K3NS2O6·H2O (P-1) by DFT-r2SCAN -> E above hull 92 meV atom⁻¹, cohesive energy (E_coh) 4.08 eV atom⁻¹, mass density 2.46 g/cm3
AsBr₈Tl₅ (F4̄3m) by r2SCAN+rVV10 -> E above hull 130 meV atom⁻¹, cohesive energy (E_coh) 2.60 eV atom⁻¹, mass density 5.12 g/cm3, ΔHf (incl. SOC) -0.636 eV atom⁻¹
Cr₂Mn₃O₂₄P₆Ti (P1) by r2SCAN+U -> E above hull 89 meV atom⁻¹, mass density 3.46 g/cm3
C₁₄H₁₃AuClN₃ (P1̄) by r2SCAN+rVV10 -> E above hull 209 meV atom⁻¹, cohesive energy (E_coh) 4.98 eV atom⁻¹, mass density 2.28 g/cm3, ΔHf (incl. SOC) -0.044 eV atom⁻¹
AlCa₄Mn₃O₁₀ (Pm) by r2SCAN+U -> E above hull 68 meV atom⁻¹, mass density 3.93 g/cm3
C₈H₈O₃ (Cc) by r2SCAN+rVV10 -> E above hull 190 meV atom⁻¹, cohesive energy (E_coh) 5.03 eV atom⁻¹, mass density 1.47 g/cm3
F₆O₁₀Sn₁₃ (C2/c) by DFT-r2SCAN -> E above hull 76 meV atom⁻¹, cohesive energy (E_coh) 4.26 eV atom⁻¹, mass density 4.93 g/cm3, ΔHf (incl. SOC) -1.628 eV atom⁻¹
O₈PuRbS₂ (P2/c) by DFT-r2SCAN -> E above hull 0.0 meV atom⁻¹, cohesive energy (E_coh) 4.89 eV atom⁻¹, mass density 4.66 g/cm3, ΔHf (incl. SOC) -2.162 eV atom⁻¹
AlNbO₄ (aluminium niobate) (C2/m) by DFT-r2SCAN -> E above hull 39 meV atom⁻¹, cohesive energy (E_coh) 6.62 eV atom⁻¹, mass density 4.32 g/cm3
K₃Te₂Tl (Ibam) by r2SCAN+rVV10 -> E above hull 36 meV atom⁻¹, cohesive energy (E_coh) 2.64 eV atom⁻¹, mass density 4.09 g/cm3, ΔHf (incl. SOC) -0.940 eV atom⁻¹
stannite-type copper cobalt tin selenide by DFT-r2SCAN -> E above hull 0.0 meV atom⁻¹, cohesive energy (E_coh) 3.59 eV atom⁻¹, mass density 5.69 g/cm3, ΔHf (incl. SOC) -0.348 eV atom⁻¹ [experiment: density = 5.6699 g/cm³ (tetragonal, X-ray density)]
Cs3Sr2CaF9 (P-3m1) by DFT-r2SCAN -> E above hull 13 meV atom⁻¹, cohesive energy (E_coh) 4.74 eV atom⁻¹, mass density 4.25 g/cm3